First-principles data

PET-OMAD-S (machine-learned potential) gives CuRu$_3$ (P$\bar{6}$m2, no. 187) a unit cell volume of 52.14 Å³ and a number of formula units Z of 1.

SevenNet-l3i5 (machine-learned potential) gives LiSi$_2$Sb$_3$ (Imm2, no. 44) a unit cell volume (12 atoms) of 333.5 Å³ and a volume per atom of 27.79 Å³.

PET-OMAD-S (machine-learned potential) gives Ag$_2$CaSe$_2$ (P$\bar{3}$m1, no. 164) a unit cell volume of 110.9 Å³ and a number of atoms in the cell of 5.

PBEsol gives Be$_2$CdS$_2$Se (C222, no. 21) a unit cell volume (Z = 2) of 199.2 Å³.

r2SCAN gives NbScSr$_2$O$_6$ (I4/m, no. 87) a unit cell volume (Z = 2) of 263.1 Å³.

r2SCAN predicts that Ru$_2$TiGe (Fm$\bar{3}$m, no. 225) has a unit cell volume of 220.9 Å³ and a number of formula units Z of 4.

r2SCAN gives RuLaPO (P4/nmm, no. 129) a unit cell volume of 139.3 Å³ and a number of formula units Z of 2.

rev-vdW-DF2 predicts that MoSbF (P-6m2) has a unit cell volume of 111.4 Å³ and a number of atoms in the cell of 6.

PET-OMat-S (machine-learned potential) gives Cu$_3$Al$_2$Ge (R$\bar{3}$m, no. 166) a unit cell volume (hexagonal axes, Z = 3) of 256.5 Å³ and a volume per atom of 14.25 Å³.

r2SCAN+D4 predicts that SCl$_3$F (I$\bar{4}$2m, no. 121) has a unit cell volume (40 atoms) of 1007 Å³.

PBEsol predicts that W3Mn (Cmmm) has a unit cell volume (Z = 2) of 116.8 Å³.

HSE06 gives GeSiO$_4$ (I$\bar{4}$, no. 82) a unit cell volume of 189.0 Å³, a number of formula units Z of 2 and a volume per atom of 15.75 Å³.

r2SCAN+U gives CuMo4O12 (P-1) a unit cell volume of 483.5 Å³ and a number of formula units Z of 2.

PBE+D3(BJ) predicts that CeOS (F$\bar{4}$3m, no. 216) has a unit cell volume (12 atoms) of 222.3 Å³ and a volume per atom of 18.52 Å³.

PET-MAD-S 1.6+D3(BJ) (machine-learned potential) gives InSc$_2$YN$_4$ (I$\bar{4}$m2, no. 119) a unit cell volume of 198.7 Å³, a number of formula units Z of 2 and a volume per atom of 12.42 Å³.

HSE06 predicts that AlIn$_4$CuTe$_8$ (P$\bar{4}$2m, no. 111) has a unit cell volume of 481.3 Å³ and a number of formula units Z of 1.

r2SCAN gives TiPbI$_6$ (P$\bar{3}$m1, no. 164) a unit cell volume of 1581 Å³, a number of formula units Z of 4 and a volume per atom of 49.41 Å³.

r2SCAN+D4 gives GeSi2As (P-3m1) a unit cell volume of 176.7 Å³, a number of atoms in the cell of 8 and a volume per atom of 22.09 Å³.

PBE predicts that NbNaO$_3$ (R3m, no. 160) has a unit cell volume (hexagonal axes, Z = 3) of 190.5 Å³.

r2SCAN predicts that monoclinic Li$_2$CO$_3$ has a unit cell volume (Z = 4) of 232.3 Å³.

TPSSh predicts that zinc-blende SiGe (F-43m) has a unit cell volume of 167.8 Å³, a number of formula units Z of 4 and a volume per atom of 20.98 Å³.

r2SCAN gives Al$_6$ScY$_2$ (P6/mmm, no. 191) a unit cell volume of 181.0 Å³ and a number of formula units Z of 1.

PBEsol gives SnCr$_4$S$_8$ (F$\bar{4}$3m, no. 216) a unit cell volume (Z = 4) of 997.6 Å³.

MACE-MPA-0 (machine-learned potential) predicts that InCs$_2$SbI$_6$ (Fm$\bar{3}$m, no. 225) has a unit cell volume of 2010 Å³, a number of atoms in the cell of 40 and a volume per atom of 50.26 Å³.